holmium aluminate perovskite
functional: HSE
theoretical density: 7.94 g/cm^3
decomposition energy (negative if stable): 4 meV/atom

Ca2Sb [I4/mmm], Sb vacancy, in the growth that favours it most
functional: r²SCAN+rVV10 with HSE06 band edges
remark: further charges may be stable
formation energy with the Fermi level at midgap: 0.78 eV

C12H8Ag2FeN8 [C2/c]
functional: r²SCAN+rVV10
elastic tensor component C11: 57.0 GPa
elastic tensor component C12: 13.0 GPa
elastic tensor component C13: 38.6 GPa
elastic tensor component C22: 40.3 GPa
elastic tensor component C23: 20.6 GPa
elastic tensor component C33: 43.7 GPa

Nb2 Pd3 Rh3 [Pmmm]
functional: r²SCAN
4d-projected electron count per Nb site in the occupied bands: 4.0
Nb 4d-band center vs. E_F (occupied states): -3.34 eV
4d-projected electron count per Rh site in the occupied bands: 8.3
Rh 4d-band center vs. E_F (occupied states): -2.81 eV
4d-projected electron count per Pd site in the occupied bands: 9.2
Pd 4d-band center vs. E_F (occupied states): -3.61 eV

ZrRh3 (111) [Pm-3m]/Ti2AlC (0001) [P6_3/mmc] interface
functional: r²SCAN+rVV10
work of interfacial separation: 5.32 J/m^2
smallest cross-interface atomic separation: 2.54 Å
junction contact potential: -0.17 eV

Au1 Ga4 La2 Ni3 [P-4m2]
functional: r²SCAN
average La Bader charge: 1.55 e
average Ni Bader charge: -0.60 e
average Au Bader charge: -1.04 e
average Ga Bader charge: -0.06 e

Ag3 Cu1 Mo2 Te8 [F222], +1% biaxial strain in the (010) plane
functional: rev-vdW-DF2
strain energy E_s: 1.035 meV/atom
mean in-plane stress (negative in compression): 0.561 GPa

Ba2 La1 O6 Ta1 [R-3], -1.2% biaxial strain in the (10-10) plane
functional: r²SCAN
lowest zone-center optical phonon frequency (negative if imaginary): 58.20 cm-1

O6 Pb2 Sb1 Y1(3 1 -1) surface [C2/c]
functional: r²SCAN
remark: perhaps lowered by a distortion
E_surf: 1.01 J/m^2

gallium niobate [C2/m], at 300 K
functional: r²SCAN
wavenumber below which modes carry 50% of the heat in a polycrystal with 100 nm grains: 102 cm-1
wavenumber below which modes carry 90% of the heat in a polycrystal with 100 nm grains: 336 cm-1

Sc7MoN8 [P4/mmm], far pair
functional: r²SCAN
remark: doubtful
energy change ΔE on forming the pair from isolated defects: -0.210 eV

film of tantalum hemicarbide (0001) [P-3m1] on manganese phosphorus trisulfide (001) [C2/m]
functional: r²SCAN+rVV10 with HSE06 band edges
remark: this method failed a lab check: a barrier's change between two metals on one substrate
Φ_Bn: 1.77 eV
Φ_Bp: 1.21 eV

Ga1 N2 Ti1 [P4/mmm], species: O2
functional: r²SCAN
−ΔE_rxn for O2 uptake: 6.88 eV per molecule
O2 uptake by weight in the first reaction step: 2.2 %

Sb1 Sc3 Te2 [C2/c]
functional: r²SCAN+rVV10
elastic tensor component C11: 117 GPa
elastic tensor component C12: 37.0 GPa
elastic tensor component C13: 51.9 GPa
elastic tensor component C22: 119 GPa
elastic tensor component C23: 54.3 GPa
elastic tensor component C33: 102 GPa

Ni1 Ru1 Si2 [P4mm]
functional: r²SCAN
ΔE_f: -0.47 eV per atom

Au1 In2 Y1 [Cmcm]
functional: r²SCAN
ħω_p (intraband, unscreened): 3.84 eV
lowest of the three principal unscreened plasma energies: 3.42 eV
energy of the lowest-lying plasmon: 12.35 eV
−Re(ε)/Im(ε) at a wavelength of 633 nm: 0.02
solar absorptance α_s (opaque): 42 %
light transmittance τ_v of a 10 nm layer: 19 %

Cu1 Ir1 Ni1 Sr1 [R3m]
functional: r²SCAN
perceptual lightness L*: 77
a* value: -1
b*: -1
C* (CIELAB color): 2

Ac1 Hg2 O1 [P4/nmm]
functional: r²SCAN
theoretical density: 11.18 g/cm^3
decomposition energy (negative if stable): 38 meV/atom
atomization energy per atom: 3.54 eV per atom
electronic density of states at the Fermi level N(E_F): 0.30 per eV per atom

Co1 O9 Sr3 Ti2 [P-3m1]
functional: r²SCAN+U
root-mean-square displacement of oxygen along the c axis at 298 K: 0.084 Å
square root of the mean-square displacement (MSD) of O along an axis normal to c at 298 K: 0.083 Å

C12H16Cl2CuN4O4 [P2_1/c]
functional: r²SCAN+rVV10
principal component of the electric field gradient at the copper site: -14.3 ×10²¹ V/m²
EFG asymmetry parameter η at the Cu site: 0.24
magnitude of e²qQ/h at the Cu site: 76.2 MHz
highest Cu NQR frequency: 38.5 MHz
principal component of the electric field gradient at the chlorine site: -2.32 ×10²¹ V/m²
EFG asymmetry parameter η at the Cl site: 0.69

BaNb4O6 [P4/mmm]
functional: GGA-PBEsol
average DOS within approximately ±0.4 eV of the Fermi level: 0.265 states/eV per atom

titanium disulfide [P6_3/mmc]
functional: PBEsol+DMFT
largest persistent d-electron local moment in the paramagnet: 0.000 μB
largest instantaneous d-electron local moment: 1.454 μB
quasiparticle mass renormalisation: 1.057

β-gallium(III) selenide [Cc], electrons
functional: HSE06 with spin–orbit coupling
S (600 K, doping 1e+18 cm⁻³): -375 μV/K
S (600 K, doping 1e+19 cm⁻³): -193 μV/K
S (600 K, doping 1e+20 cm⁻³): -107 μV/K

B2 Cr1 Ga1 O6 [R-3], at 600 K
functional: r²SCAN+U
a-axis phonon thermal conductivity κ_ph: 11 W/(m·K)
lattice thermal conductivity along the b axis: 11 W/(m·K)
κ_ph ∥ c: 10 W/(m·K)